Calculated properties

At the HSE06 level, the (100) surface of B2NP (space group Pmn21) (7.2 Å film) shows a calculated lowest direct band-gap energy E$_{dir}$ of 2.907 eV. At the r2SCAN level, Al$_4$Ca$_2$Cu$_3$Pt (space group P$\bar{4}$m2, tetragonal) shows a ⟨V$_{Bader}$⟩(Ca) of 13.8 Å^3, a ⟨V$_{Bader}$⟩(Pt) of 31.3 Å^3, a ⟨V$_{Bader}$⟩(Cu) of 24.6 Å^3 and a ⟨V$_{Bader}$⟩(Al) of 11.8 Å^3.